{"compound": "Tl(0001) on ZrO2(110) (polar orthorhombic hafnia structure)", "method": "r2SCAN+rVV10 with HSE06 band edges", "n-SBH [eV]": 1.97}
{"compound": "rhombohedral Ni3S2(10-11)/cubic BaSnO3(100)", "method": "r2SCAN+rVV10 with HSE06 band edges", "remark": "this method failed a lab check: a barrier's change between two metals on one substrate", "n-SBH [eV]": -0.142, "p-SBH [eV]": 2.73}
{"compound": "P-62m Pd2Si(11-21) on P42/mnm MgF2(101)", "method": "r2SCAN+rVV10 with HSE06 band edges", "remark": "this method failed a lab check: a barrier's change between two metals on one substrate", "n-SBH [eV]": 3.19, "p-SBH [eV]": 6.44}
{"compound": "HfMo2 deposited on AlGaSb2(001)", "method": "r2SCAN with HSE06 band edges", "remark": "this method failed its lab check", "n-SBH [eV]": 0.42, "p-SBH [eV]": 0.43}
{"compound": "NiGe(010)/Ge(001) contact with Se dopant atoms on interfacial Ge sites", "system": "at a coverage of 1.55 × 10¹⁴ atoms cm⁻²", "method": "hybrid DFT (HSE06)", "remark": "an idealized interface; the same calculation in r2SCAN failed its lab check", "electron barrier height [eV]": 0.62, "p-type SBH [eV]": 0.13}
{"compound": "film of a-Si0.8In0.2O1.16N0.5 on 4H-SiC", "method": "r2SCAN with hybrid band edges", "remark": "a learned potential made the glass; this method failed a lab check: barrier for electrons", "conduction band offset ΔEc (positive if lower in the semiconductor) [eV]": 0.689}
{"compound": "ScRu on GaN(0001)", "method": "r2SCAN with HSE06 band edges", "remark": "this method failed its lab check", "n-SBH [eV]": 1.04, "p-SBH [eV]": 2.11}
{"compound": "PdSb deposited on ZnO(000-1)", "method": "r2SCAN with HSE06 band edges", "remark": "this method failed its lab check", "n-SBH [eV]": 0.38, "p-SBH [eV]": 2.12}
{"compound": "HfCo2 on GaN(000-1)", "method": "r2SCAN with HSE06 band edges", "remark": "this method failed its lab check", "n-SBH [eV]": 1.07, "p-SBH [eV]": 2.09}
{"compound": "tetragonal Ta2Ni(101)/cubic CaS(100)", "method": "r2SCAN+rVV10 with HSE06 band edges", "remark": "this method failed a lab check: a barrier's change between two metals on one substrate", "n-SBH [eV]": 0.421, "p-SBH [eV]": 2.97}
{"compound": "Ta on CdSe(10-10)", "method": "r2SCAN with HSE06 band edges", "remark": "this method failed a lab check: a barrier's change between two contacts on one III–V crystal; this method failed a lab check: a barrier's change between two nitrides or other such compounds on Si or Ge", "n-SBH [eV]": -0.45, "p-SBH [eV]": 1.87}
{"compound": "Zn in place of Ga at the interface of Pd(001) on GaAs(001)", "system": "1.56×10¹⁴ per cm²", "method": "hybrid DFT (HSE06)", "remark": "an idealized interface; the same calculation in r2SCAN failed its lab check on Si and Ge", "electron barrier height [eV]": 1.17, "p-type SBH [eV]": 0.18}
{"compound": "TiCr2 on GaN(000-1)", "method": "r2SCAN with HSE06 band edges", "remark": "this method failed its lab check", "n-SBH [eV]": 0.94, "p-SBH [eV]": 2.21}
{"compound": "face-centered cubic Ag(111)/monoclinic ZnAs2(100)", "method": "r2SCAN+rVV10 with HSE06 band edges", "remark": "this method failed a lab check: a barrier's change between two metals on one substrate", "n-SBH [eV]": 0.577, "p-SBH [eV]": 0.303}
{"compound": "C49-TiSi2 deposited on Si(001), with interfacial C", "method": "r2SCAN with HSE06 band edges", "remark": "this method failed its lab check", "n-SBH [eV]": 0.54, "p-SBH [eV]": 0.58}
{"compound": "LaGe on Ge(110)", "method": "r2SCAN with HSE06 band edges", "n-SBH [eV]": 0.650, "p-SBH [eV]": 0.00294}
{"compound": "Pnma PtSi(101) on Ia-3 La2O3(110)", "method": "r2SCAN+rVV10 with HSE06 band edges", "remark": "this method failed a lab check: a barrier's change between two metals on one substrate", "n-SBH [eV]": 2.62, "p-SBH [eV]": 2.29}
{"compound": "Fm-3m Ag(100) on I-42m Cu2HgSiTe4(110), fit 3", "method": "r2SCAN+rVV10 with HSE06 band edges", "remark": "this method failed a lab check: a barrier's change between two metals on one substrate", "n-SBH [eV]": 0.519, "p-SBH [eV]": 0.175}
{"compound": "hexagonal La(0001)/mullite-type Bi2Al4O9(010)", "method": "r2SCAN+rVV10 with HSE06 band edges", "remark": "this method failed a lab check: a barrier's change between two metals on one substrate", "n-SBH [eV]": 0.00119, "p-SBH [eV]": 3.86}
{"compound": "Cmcm NbB(010) on F-43m SiGe(110)", "method": "r2SCAN+rVV10 with HSE06 band edges", "remark": "this method failed a lab check: a barrier's change between two metals on one substrate", "n-SBH [eV]": 0.99, "p-SBH [eV]": 0.02}
{"compound": "tetragonal FePt(101)/rhombohedral MgB9N(0001)", "method": "r2SCAN+rVV10 with HSE06 band edges", "remark": "this method failed a lab check: a barrier's change between two metals on one substrate", "n-SBH [eV]": 1.46, "p-SBH [eV]": 0.89}
{"compound": "Ti2N deposited on AlN(0001)", "method": "r2SCAN with HSE06 band edges", "remark": "this method failed its lab check", "n-SBH [eV]": 2.46, "p-SBH [eV]": 3.15}
{"compound": "Au(001) coating on rhombohedral oxyfluoride-type YOF(0001)", "method": "r2SCAN+rVV10 with HSE06 band edges", "n-SBH [eV]": 3.99}
{"compound": "hexagonal SrPd5(0001)/hexagonal MoS2(0001)", "method": "r2SCAN+rVV10 with HSE06 band edges", "remark": "this method failed a lab check: a barrier's change between two metals on one substrate", "n-SBH [eV]": 0.51, "p-SBH [eV]": 0.93}